Computed values

RbNiP in P4/nmm; r2SCAN+rVV10; ΔE_hull: 25 meV per atom; cohesive energy: 3.58 eV atom⁻¹; density of states at the Fermi level: 0.67 per eV per atom; Sommerfeld parameter γ from the bare DOS at EF: 4.77 mJ/(mol K²); density: 3.52 g/cc
Au2Pd2Zr in C2/m, No. 12; r2SCAN meta-GGA; ΔE_hull: 0.0 meV per atom; cohesive energy: 4.76 eV atom⁻¹; density of states at the Fermi level: 0.43 per eV per atom; Sommerfeld parameter γ from the bare DOS at EF: 5.10 mJ/(mol K²); density: 13.68 g/cc; spin-orbit-corrected formation energy per atom: -0.629 eV atom⁻¹
Pd8InTe2 in C2/m; r2SCAN meta-GGA; ΔE_hull: 10 meV per atom; cohesive energy: 3.98 eV atom⁻¹; density of states at the Fermi level: 0.37 per eV per atom; Sommerfeld parameter γ from the bare DOS at EF: 9.7 mJ/(mol K²); density: 10.75 g/cc; spin-orbit-corrected formation energy per atom: -0.362 eV atom⁻¹
La7S in Cmcm, No. 63; r2SCAN meta-GGA; ΔE_hull: 90 meV per atom; cohesive energy: 4.33 eV atom⁻¹; density of states at the Fermi level: 0.91 per eV per atom; Sommerfeld parameter γ from the bare DOS at EF: 17.20 mJ/(mol K²); density: 5.97 g/cc
TcPaH5 in Immm, No. 71; r2SCAN meta-GGA; ΔE_hull: 3 meV per atom; cohesive energy: 3.77 eV atom⁻¹; density of states at the Fermi level: 0.19 per eV per atom; Sommerfeld parameter γ from the bare DOS at EF: 3.15 mJ/(mol K²); density: 9.43 g/cc; spin-orbit-corrected formation energy per atom: -0.298 eV atom⁻¹
ZnCuPdHf in F-43m, No. 216; r2SCAN meta-GGA; ΔE_hull: 56 meV per atom; cohesive energy: 4.37 eV atom⁻¹; density of states at the Fermi level: 0.56 per eV per atom; Sommerfeld parameter γ from the bare DOS at EF: 5.28 mJ/(mol K²); density: 11.22 g/cc; spin-orbit-corrected formation energy per atom: -0.412 eV atom⁻¹
In4IrSr in Pmma, No. 51; r2SCAN meta-GGA; ΔE_hull: 0.0 meV per atom; cohesive energy: 3.57 eV atom⁻¹; density of states at the Fermi level: 0.23 per eV per atom; Sommerfeld parameter γ from the bare DOS at EF: 3.30 mJ/(mol K²); density: 8.44 g/cc; spin-orbit-corrected formation energy per atom: -0.478 eV atom⁻¹
Cu4NiMg5 in P4/mmm, No. 123; r2SCAN meta-GGA; ΔE_hull: 58 meV per atom; cohesive energy: 2.94 eV atom⁻¹; density of states at the Fermi level: 0.35 per eV per atom; Sommerfeld parameter γ from the bare DOS at EF: 8.2 mJ/(mol K²); density: 4.84 g/cc
La6InGe2S14 in P3; r2SCAN meta-GGA; ΔE_hull: 42 meV per atom; cohesive energy: 5.09 eV atom⁻¹; density of states at the Fermi level: 0.17 per eV per atom; Sommerfeld parameter γ from the bare DOS at EF: 9.4 mJ/(mol K²); density: 4.62 g/cc
CuNi in Pnma, No. 62; r2SCAN meta-GGA; ΔE_hull: 52 meV per atom; cohesive energy: 4.22 eV atom⁻¹; density of states at the Fermi level: 0.79 per eV per atom; Sommerfeld parameter γ from the bare DOS at EF: 3.72 mJ/(mol K²); density: 9.30 g/cc
Sn3AgBa2 in Fmmm, No. 69; r2SCAN meta-GGA; ΔE_hull: 0.0 meV per atom; cohesive energy: 3.45 eV atom⁻¹; density of states at the Fermi level: 0.23 per eV per atom; Sommerfeld parameter γ from the bare DOS at EF: 3.18 mJ/(mol K²); density: 5.99 g/cc; spin-orbit-corrected formation energy per atom: -0.667 eV atom⁻¹
Sn4MoNb in I4/mcm, No. 140; r2SCAN meta-GGA; ΔE_hull: 79 meV per atom; cohesive energy: 4.17 eV atom⁻¹; density of states at the Fermi level: 0.21 per eV per atom; Sommerfeld parameter γ from the bare DOS at EF: 2.94 mJ/(mol K²); density: 8.36 g/cc; spin-orbit-corrected formation energy per atom: 0.018 eV atom⁻¹
InAu2BaSe4 in I222, No. 23; r2SCAN+rVV10; ΔE_hull: 55 meV per atom; cohesive energy: 3.75 eV atom⁻¹; density of states at the Fermi level: 0.30 per eV per atom; Sommerfeld parameter γ from the bare DOS at EF: 5.68 mJ/(mol K²); density: 7.45 g/cc; spin-orbit-corrected formation energy per atom: -0.825 eV atom⁻¹
BaMg2Si2 in I4/mmm; r2SCAN meta-GGA; ΔE_hull: 0.0 meV per atom; cohesive energy: 3.36 eV atom⁻¹; density of states at the Fermi level: 0.15 per eV per atom; Sommerfeld parameter γ from the bare DOS at EF: 1.80 mJ/(mol K²); density: 3.37 g/cc
Ni2RhCu5 in Pbam; r2SCAN meta-GGA; ΔE_hull: 54 meV per atom; cohesive energy: 4.22 eV atom⁻¹; density of states at the Fermi level: 0.67 per eV per atom; Sommerfeld parameter γ from the bare DOS at EF: 12.72 mJ/(mol K²); density: 9.71 g/cc
Pt2YBa in P4/mmm, No. 123; r2SCAN meta-GGA; ΔE_hull: 74 meV per atom; cohesive energy: 5.43 eV atom⁻¹; density of states at the Fermi level: 0.44 per eV per atom; Sommerfeld parameter γ from the bare DOS at EF: 4.12 mJ/(mol K²); density: 10.49 g/cc; spin-orbit-corrected formation energy per atom: -0.993 eV atom⁻¹
Y2Pt5Cu2Ga in P4/mbm; r2SCAN meta-GGA; ΔE_hull: 32 meV per atom; cohesive energy: 5.60 eV atom⁻¹; density of states at the Fermi level: 0.25 per eV per atom; Sommerfeld parameter γ from the bare DOS at EF: 5.9 mJ/(mol K²); density: 13.53 g/cc; spin-orbit-corrected formation energy per atom: -0.846 eV atom⁻¹
UTeF in P-6m2, No. 187; r2SCAN meta-GGA; ΔE_hull: 0.0 meV per atom; cohesive energy: 5.32 eV atom⁻¹; density of states at the Fermi level: 0.05 per eV per atom; Sommerfeld parameter γ from the bare DOS at EF: 0.36 mJ/(mol K²); density: 9.09 g/cc; spin-orbit-corrected formation energy per atom: -2.395 eV atom⁻¹
Zr5Ge2As2 in Cmce, No. 64; r2SCAN meta-GGA; ΔE_hull: 0.0 meV per atom; cohesive energy: 5.77 eV atom⁻¹; density of states at the Fermi level: 0.29 per eV per atom; Sommerfeld parameter γ from the bare DOS at EF: 6.12 mJ/(mol K²); density: 7.10 g/cc
Y5Rh2Te2 in Cmce; r2SCAN+rVV10; ΔE_hull: 16 meV per atom; cohesive energy: 5.38 eV atom⁻¹; density of states at the Fermi level: 0.47 per eV per atom; Sommerfeld parameter γ from the bare DOS at EF: 9.99 mJ/(mol K²); density: 6.48 g/cc; spin-orbit-corrected formation energy per atom: -1.110 eV atom⁻¹
PtPdSb in Pnma, No. 62; r2SCAN meta-GGA; ΔE_hull: 82 meV per atom; cohesive energy: 4.44 eV atom⁻¹; density of states at the Fermi level: 0.47 per eV per atom; Sommerfeld parameter γ from the bare DOS at EF: 3.30 mJ/(mol K²); density: 12.77 g/cc; spin-orbit-corrected formation energy per atom: -0.297 eV atom⁻¹
SnNb4C2Sb in P-6m2, No. 187; r2SCAN meta-GGA; ΔE_hull: 35 meV per atom; cohesive energy: 6.32 eV atom⁻¹; density of states at the Fermi level: 0.53 per eV per atom; Sommerfeld parameter γ from the bare DOS at EF: 10.00 mJ/(mol K²); density: 8.29 g/cc; spin-orbit-corrected formation energy per atom: -0.478 eV atom⁻¹
HfRu2Sb in P4/mmm, No. 123; r2SCAN meta-GGA; ΔE_hull: 105 meV per atom; cohesive energy: 5.86 eV atom⁻¹; density of states at the Fermi level: 0.36 per eV per atom; Sommerfeld parameter γ from the bare DOS at EF: 3.36 mJ/(mol K²); density: 12.55 g/cc; spin-orbit-corrected formation energy per atom: -0.481 eV atom⁻¹
Ca6ZnIn3 in P21/m; r2SCAN meta-GGA; ΔE_hull: 38 meV per atom; cohesive energy: 2.54 eV atom⁻¹; density of states at the Fermi level: 0.33 per eV per atom; Sommerfeld parameter γ from the bare DOS at EF: 7.8 mJ/(mol K²); density: 3.68 g/cc